Formula	Symmetry	Case	Theory	Remark	Result
SrSb	No. 189	-	r2SCAN+rVV10	-	N(EF) 0.028 per eV per atom
Sc₄Co₂Ir	No. 166	-	r2SCAN	-	ρλ along the worst axis 38.1 ×10⁻¹⁶ Ω m²
CdI2-type nickel dioxide	-	Fe substituting for Ni (FeNi)	the study of a defect (r2SCAN+rVV10, along one configuration coordinate)	-	defect emission linewidth (FWHM) at T = 300 K 0.14 eV
Al₃BC₃	No. 185	-	r2SCAN	-	average on-site IFC (Al) 255 N/m; average on-site IFC (B) 452 N/m; average on-site IFC (C) 374 N/m
C16H16N2OS	P-1	-	r2SCAN+rVV10 shifted to the HSE06 gap	-	optical absorption edge at 1 μm⁻¹ (direct transitions only) 3.50 eV; calculated absorption onset energy minus bandgap 0.22 eV; optical absorption edge at 10 μm⁻¹ (direct transitions only) 3.59 eV; direct absorption coefficient at 589 nm 0.00 per μm; photovoltaic efficiency limit of a 0.5 μm film from direct optical transitions 1.2 %
HfTiCN	No. 160	-	r2SCAN	-	calculated Eg 0.00 eV
VMo₃	No. 225	(211) slab	r2SCAN	-	E_vac − EF 4.01 eV
chalcopyrite BeGeN₂	-	temperature: 300	r2SCAN+rVV10	-	phonon thermal conductivity along the c axis at 300 K from r2SCAN Boltzmann transport calculations 92.16 W/(m K)
LiNbCl₆ (lithium hexachloroniobate)	No. 148	Mg substituting for Li (MgLi), growth conditions giving the lowest defect formation energy	r2SCAN+rVV10 with HSE06 band edges	further charges may be stable; The perfect crystal gains by a distortion that a defect or a carrier set off in another calculation, so it is probably unstable at 0 K, and these numbers are for the undistorted form	formation energy with the Fermi level at midgap -0.71 eV
amorphous Ge–Te–Se (36 at.% Ge, 32 at.% Te and 32 at.% Se)	-	-	r2SCAN+rVV10	a learned potential made the glass	vibrational specific heat (harmonic, T = 100 K) 0.197 kJ/(kg K); vibrational specific heat (harmonic, T = 150 K) 0.230 kJ/(kg K); vibrational specific heat (harmonic, T = 200 K) 0.246 kJ/(kg K); vibrational specific heat (harmonic, T = 250 K) 0.254 kJ/(kg K); vibrational specific heat (harmonic, T = 300 K) 0.259 kJ/(kg K); vibrational specific heat (harmonic, T = 400 K) 0.264 kJ/(kg K)
Sc₁₂Pt₆In	No. 204	-	r2SCAN	-	number of electrons in occupied 5p states per In atom 3.2; band center ε_5p − EF of occupied In states -1.83 eV
InAl₃N₂As₂	No. 8	-	MACE-MPA-0 (machine-learned potential)	without LO-TO splitting	top zone-centre optical mode 628 1/cm
Ba₂LaGaSe₅	No. 36	-	r2SCAN+rVV10 shifted to the HSE06 gap	-	n∞ 2.44; electronic dielectric constant 5.94; index of refraction at 589 nm 2.66; zero-frequency electronic birefringence Δn(0) 0.072; birefringence (λ = 589 nm) 0.149; optical absorption edge at 1 μm⁻¹ (direct transitions only) 1.93 eV
Sc2SeS2	Immm	interstitial S	HSE06	further charges may be stable	(−1/0) level relative to the valence band maximum 2.11 eV; (−1/0) level's depth below the conduction band minimum 0.02 eV
Ag₅Cu₃(PO₄)₄	No. 15	-	r2SCAN	-	energy above the ground-state hull 17 meV atom⁻¹; E_coh per atom 4.48 eV/atom; D_calc 5.36 g cm⁻³
SrAuO₂	No. 51	-	r2SCAN	-	interband imaginary permittivity ε″ at 0.5 eV 0.50; interband imaginary permittivity ε″ at 0.75 eV 0.05; interband imaginary permittivity ε″ at 1 eV 0.00; interband imaginary permittivity ε″ at 1.25 eV 0.00; interband imaginary permittivity ε″ at 1.5 eV 0.08; interband imaginary permittivity ε″ at 2 eV 0.77